Lu₃ScO₆ in R-3, Zr atom occupying a Lu lattice site (ZrLu), defect formation energy minimized over growth conditions by r2SCAN with HSE06 band edges -> defect formation energy at mid-gap -1.34 eV
BaLa₂O₄ in Fd-3m, missing Ba atom (VBa), defect formation energy minimized over growth conditions by r2SCAN with HSE06 band edges -> defect formation energy at mid-gap 1.85 eV
Cu2HgSiSe3S in Cm, N on Se's site, site 4b at 0.13 0.22 0.75, in the growth that favours it most by r2SCAN with HSE06 band edges -> defect formation energy at mid-gap 2.99 eV
Cu₂Al₂Se₃S in C2, H interstitial (Hᵢ), defect formation energy minimized over growth conditions by r2SCAN with HSE06 band edges -> defect formation energy at mid-gap 1.74 eV
LiTiF₅ in C2/c, Ta atom occupying a Ti lattice site (TaTi), defect formation energy minimized over growth conditions by r2SCAN with HSE06 band edges (remark: further charges may be stable) -> defect formation energy at mid-gap -1.02 eV
BaZn₃Sn₄O₁₂ in Im-3, Dy atom occupying a Ba lattice site (DyBa), defect formation energy minimized over growth conditions by r2SCAN with HSE06 band edges -> defect formation energy at mid-gap -1.25 eV
AlTaO₄ in I4₁md, H interstitial (Hᵢ), defect formation energy minimized over growth conditions by r2SCAN with HSE06 band edges -> defect formation energy at mid-gap 0.36 eV
Ag2PO3F in C2/c, C on O's site, site 8f at 0.18 0.34 0.32, in the growth that favours it most by r2SCAN with HSE06 band edges -> defect formation energy at mid-gap 6.16 eV
BiPS₄ in Ibca, F atom occupying a S lattice site (FS), Wyckoff site 16f, x = 0.1, y = 0.11, z = 0.5, optimal growth conditions for forming this defect by r2SCAN+rVV10 with HSE06 band edges -> defect formation energy at mid-gap -0.04 eV
chalcopyrite BeSiAs₂, Si self-interstitial (Siᵢ), defect formation energy minimized over growth conditions by r2SCAN with HSE06 band edges -> defect formation energy at mid-gap 4.60 eV
LuTaO₄ in I4₁/a, missing O atom (VO), defect formation energy minimized over growth conditions by r2SCAN with HSE06 band edges (remark: further charges may be stable) -> defect formation energy at mid-gap 0.19 eV
Ag₄P₂S₇ in C2/c, S self-interstitial (Sᵢ), defect formation energy minimized over growth conditions by r2SCAN with HSE06 band edges -> defect formation energy at mid-gap 1.02 eV
skutterudite Rh₂Ge₃Se₃, O atom occupying a Se lattice site (OSe), Wyckoff site 18f, x = 0.05, y = 0.6, z = 0.6, optimal growth conditions for forming this defect by r2SCAN with HSE06 band edges -> defect formation energy at mid-gap 1.83 eV
Sr₃GeO₅ in P4/ncc, N atom occupying an O lattice site (NO), 16g (0.08, 0.66, 0.4), in the defect's most favourable growth limit by r2SCAN with HSE06 band edges -> defect formation energy at mid-gap 1.64 eV
Ba₂GeSb₄S₁₀ in P4₂/mbc, As atom occupying a Ge lattice site (AsGe), defect formation energy minimized over growth conditions by r2SCAN+rVV10 with HSE06 band edges -> defect formation energy at mid-gap 0.31 eV
NaTa₃O₈ in Ibam, Na self-interstitial (Naᵢ), defect formation energy minimized over growth conditions by r2SCAN with HSE06 band edges -> defect formation energy at mid-gap 0.71 eV
BaSc2Te4 in Pnma, La on Ba's site, in the growth that favours it most by r2SCAN+rVV10 with HSE06 band edges -> defect formation energy at mid-gap -0.35 eV
YMgAlSe4 in Imma, Y vacancy, in the growth that favours it most by r2SCAN+rVV10 with HSE06 band edges -> defect formation energy at mid-gap 2.55 eV
MgCdTeSe in R3m, missing Se atom (VSe), defect formation energy minimized over growth conditions by r2SCAN+rVV10 with HSE06 band edges (remark: further charges may be stable) -> defect formation energy at mid-gap 1.77 eV
α-Ga2O3 in R-3c, Sn on Ga's site, in the growth that favours it most by r2SCAN with HSE06 band edges (remark: further charges may be stable) -> defect formation energy at mid-gap -0.40 eV
RbPaS3 in Pm-3m, Cl on S's site, in the growth that favours it most by r2SCAN+rVV10 with HSE06 band edges -> defect formation energy at mid-gap 0.50 eV
majindeite (Mg₂Mo₃O₈), missing O atom (VO), 2a position (0, 0, 0.08), optimal growth conditions for forming this defect by r2SCAN with HSE06 band edges (remark: further charges may be stable) -> defect formation energy at mid-gap 1.62 eV
K₂ThSeS₂ in C2/m, F atom occupying a S lattice site (FS), defect formation energy minimized over growth conditions by r2SCAN+rVV10 with HSE06 band edges (remark: further charges may be stable) -> defect formation energy at mid-gap -0.28 eV
K3PaSn2S6 in C2/m, Sn vacancy, in the growth that favours it most by r2SCAN+rVV10 with HSE06 band edges -> defect formation energy at mid-gap 0.04 eV
InS in R3m, F atom occupying a S lattice site (FS), 3a position (0, 0, 0.29), optimal growth conditions for forming this defect by r2SCAN+rVV10 with HSE06 band edges (remark: further charges may be stable) -> defect formation energy at mid-gap 0.89 eV
Bi₂O₂(SO₄) in C2/c, N atom occupying an O lattice site (NO), Wyckoff site 8f, x = 0.09, y = 0.36, z = 0.78, optimal growth conditions for forming this defect by r2SCAN with HSE06 band edges (remark: further charges may be stable) -> defect formation energy at mid-gap 2.54 eV
ordered W₀.₅Mo₀.₅S₂ in Amm2, Mo self-interstitial (Moᵢ), defect formation energy minimized over growth conditions by r2SCAN+rVV10 with HSE06 band edges -> defect formation energy at mid-gap 3.91 eV
Nb₂SiTe₄ in P2₁/c, H interstitial (Hᵢ), defect formation energy minimized over growth conditions by r2SCAN+rVV10 with HSE06 band edges -> defect formation energy at mid-gap 1.47 eV
Ga₅As₃S₃ in Pmm2, antisite As on the S sublattice (AsS), 2h position, fractional coordinates 0.5, 0.34, 0.27, optimal growth conditions for forming this defect by r2SCAN with HSE06 band edges (remark: further charges may be stable) -> defect formation energy at mid-gap 0.51 eV
HfI₄ in C2/c, Ho atom occupying a Hf lattice site (HoHf), defect formation energy minimized over growth conditions by r2SCAN+rVV10 with HSE06 band edges (remark: further charges may be stable) -> defect formation energy at mid-gap 1.25 eV
SnGeS₃ in P2₁/c, antisite Ge on the Sn sublattice (GeSn), defect formation energy minimized over growth conditions by r2SCAN+rVV10 with HSE06 band edges -> defect formation energy at mid-gap 0.20 eV
β-CaB₄O₇, F atom occupying an O lattice site (FO), 2a position (0, 0.78, 0.6), optimal growth conditions for forming this defect by r2SCAN with HSE06 band edges (remark: further charges may be stable) -> defect formation energy at mid-gap 1.40 eV